1. trigonal Mo2Se2Te4V in P3m1: r²SCAN+rVV10 d ln μ/d ln V of the magnetic moment μ 0.03, bulk modulus of elasticity 30.2 GPa
2. SrFeRhAs2 in I-4m2: r2SCAN d ln μ/d ln V of the magnetic moment μ 0.59, bulk modulus of elasticity 68.7 GPa
3. La2Y3Ni2 in C2/m: r2SCAN d ln μ/d ln V of the magnetic moment μ 2.39, bulk modulus of elasticity 40.0 GPa
4. cubic Ag6Cu6S12Sb4Se in I-43m: r2SCAN d ln μ/d ln V of the magnetic moment μ 0.28, bulk modulus of elasticity 59.2 GPa
5. tetragonal CSc2SnTi in P4/mmm: r2SCAN d ln μ/d ln V of the magnetic moment μ 2.34, bulk modulus of elasticity 115 GPa
6. rhombohedral IrNi8Y3 in R-3m: r2SCAN d ln μ/d ln V of the magnetic moment μ 2.58, bulk modulus of elasticity 153 GPa
7. CaRhSbO6 in P-31c: r2SCAN d ln μ/d ln V of the magnetic moment μ 0.04, bulk modulus of elasticity 97.8 GPa
8. tetragonal BiGe2Sc5 in I4/mcm: r2SCAN d ln μ/d ln V of the magnetic moment μ 0.10, bulk modulus of elasticity 76.7 GPa
9. orthorhombic Co5PtTi6 in Immm: r2SCAN d ln μ/d ln V of the magnetic moment μ 1.79, bulk modulus of elasticity 169 GPa
10. La6GaSn2 in P-62m: r2SCAN d ln μ/d ln V of the magnetic moment μ 0.28, bulk modulus of elasticity 44.6 GPa
11. tetragonal Fe2Ni9Ti in P4/mmm: r2SCAN d ln μ/d ln V of the magnetic moment μ 0.56, bulk modulus of elasticity 211 GPa
12. hexagonal CoMg2Sn in P6_3/mmc: r2SCAN d ln μ/d ln V of the magnetic moment μ 5.57, bulk modulus of elasticity 69.5 GPa